Calculated properties

According to MACE-MPA-0 (machine-learned potential), cubic Rh2Sb (rhodium antimonide) (#225) has a volume of the unit cell (12 atoms) of 218.7 Å³ and a volume per atom of 18.23 Å³. According to r²SCAN+rVV10, CrB-type ScGa has a unit-cell volume of 157.8 Å³, a number of atoms in the cell of 8 and a volume per atom of 19.72 Å³.